* AlAu5Li2 (Pbam): r²SCAN cell volume V (16 atoms) 253.4 Å³
* potassium pyrovanadate (C2/m): r2SCAN+U cell volume V (Z = 2) 451.6 Å³, volume per atom 17.37 Å³